DFT results

r2SCAN+SOC gives La2Rh2In in P4/mbm a V/N of 23.4 Å³ per atom.
r2SCAN+U shifted to the HSE06 gap gives triclinic Co3Cu3Te2O16 in P1, No. 1 a long-wavelength refractive index of 2.91, an ε∞ of 8.44, a n at 589 nm of 2.85, an optical anisotropy Δn in the long-wavelength limit of 0.484, a 589 nm birefringence of 0.259 and a photon energy hν at the 1 per micron onset of direct absorption of 1.53 eV.
r2SCAN+rVV10 with HSE06 band edges predicts that the marcasite-type NiSb2(010)/HfO2(011) [Pbca] interface (remark: this method failed a lab check: a barrier's change between two metals on one substrate) has a barrier height ΦBn of 2.41 eV and a barrier height ΦBp of 3.60 eV.
DFT-r2SCAN gives hexagonal CuNi4Ca in P-6m2, No. 187 an imaginary dielectric function ε2 (interband only) at 0.5 eV of 60, an imaginary dielectric function ε2 (interband only) at 0.75 eV of 37, an imaginary dielectric function ε2 (interband only) at 1 eV of 41, an imaginary dielectric function ε2 (interband only) at 1.25 eV of 35, an imaginary dielectric function ε2 (interband only) at 1.5 eV of 32 and an imaginary dielectric function ε2 (interband only) at 2 eV of 19.
r2SCAN+rVV10 shifted to the HSE06 gap predicts that orthorhombic TiGaBa2Te5 in Cmc21, No. 36 has a refractive index na at 589 nm of 3.13, a refractive index along the b axis at 589 nm of 3.39 and a RI at 589 nm (along c) of 3.29.
DFT-r2SCAN predicts that rhombohedral Mg3Sc6O in R-3m, No. 166 has a bulk resistivity times mean free path along the axis where the product is largest of 37.3 ×10⁻¹⁶ Ω m² and a current spin polarization of -15 %.
DFT-r2SCAN gives Fe5Zn2Al in I4/mmm a net magnetization of 1.48 T and a Fermi-level spin polarization of -50 %.
DFT-HSE06 predicts that CdSnSe in Cmme has a density of states within about 0.4 eV of the Fermi energy of 0.173 states/eV per atom.
r2SCAN with HSE06 band edges predicts that Se on B's site in chalcopyrite CuBSe2 in I-42d has a ZPL (e⁻ capture at q = 0) of 1.29 eV, a reorganisation energy λ for electron capture by a centre of charge 0 of 0.15 eV, an average phonon energy for electron capture in charge state 0 of 25 meV, a classical barrier for nonradiative electron capture in the 0 charge state of 2.12 eV, a free-to-bound emission peak (radiative electron capture, initial q = 0) of 1.14 eV and a FWHM at 300 K of the luminescence from electron capture by a centre of charge 0 of 0.22 eV.
DFT-r2SCAN gives tetragonal Au4Ag4Sb in I4/mmm, No. 139 a Sb 5p orbital occupancy per atom of 3.7 and an antimony 5p band centre (filled states only, Fermi level at zero) of -3.90 eV.
r2SCAN+SOC gives BaSc2As2 in I4/mmm a calculated Eg of 0.00 eV.
DFT-r2SCAN gives cubic strontium magnesium tungstate a density of 6.44 g/cm³, an energy relative to competing phases of 5 meV per atom and a cohesive energy of 6.04 eV per atom.
DFT-r2SCAN gives the (111) cubic double perovskite GaSr2SbO6 surface (half a plane of Ga termination above SrO3) a surface energy σ of 1.60 J m-2.
DFT-HSE06 gives tetragonal Cu2CaF6 in I4/mmm, No. 139 a largest magnitude of the magnetisation integrated over one Cu-centred atomic sphere of 0.79 μB.
DFT-r2SCAN gives orthorhombic CrMg2CaN4 in Pmn21, No. 31 (remark: signs depend on the cell's orientation) a d15 coefficient of 1.2 pC/N, a d24 coefficient of 11.5 pC/N, a d31 coefficient of 11.1 pC/N, a d32 coefficient of -1.9 pC/N and a d33 coefficient of -11.2 pC/N.
DFT-r2SCAN gives tetragonal PdRhLaSbAs in P4/nmm, No. 129 a V/N of 20.7 Å³ per atom.